Q: What does r²SCAN give for Ag₂Zn₅Ga₅ (space group #12)?
A: The plasma frequency is 6.37 eV, the rms Fermi velocity is 9.76 ×10⁵ m/s, the resistivity times mean free path is 12.7 ×10⁻¹⁶ Ω m², the lowest plasma frequency is 5.19 eV, the highest plasma frequency is 7.65 eV and the resistivity times mean free path along best axis is 9.20 ×10⁻¹⁶ Ω m².

Q: What does r²SCAN give for Sc₆Pt₂In (space group #71)?
A: The absorption of a small sphere in water (400 to 700 nm) is 20 μm²/μm³ and the absorption of a small sphere in water (700 to 1350 nm) is 5.0 μm²/μm³.

Q: What does r²SCAN give for Ca2ZnGe2O7 (space group P-421m) (remark: signs depend on the cell's orientation)?
A: The second-harmonic coefficient (d14) is 0.25 pm/V.

Task: estimate the r²SCAN result for Ti₄NbAl₃ (space group #123).
Answer: elastic constant (C11) 209 GPa, elastic constant (C12) 51.0 GPa, elastic constant (C13) 124 GPa, elastic constant (C33) 133 GPa, elastic constant (C44) 112 GPa and elastic constant (C66) 61.3 GPa

Task: estimate the r²SCAN+rVV10 result for BaCd₂Sb₂ (space group #164).
Answer: nearest neighbours (Cd–Sb) 2.89 Å and nearest neighbours (Ba–Sb) 3.49 Å

Q: What does r²SCAN give for MgMnAu2 (space group P4/mmm)?
A: The reflectance (450 nm) is 64 %, the reflectance (550 nm) is 73 %, the reflectance (633 nm) is 71 % and the reflectance (650 nm) is 71 %.

Task: estimate the HSE06 result for K₅H₄Cl (space group #71).
Answer: volume 25.2 Å³/atom

Q: What does r²SCAN-L give for BaLaFeTaO₆ (space group #82) (-2.4% uniaxial deformation along [100], cell otherwise fixed)?
A: The density of states within about 0.2 eV of the Fermi level is 0.148 states/eV per atom, the spin polarisation near the Fermi level is -100 % and the largest spin moment on one atom is 3.548 μB.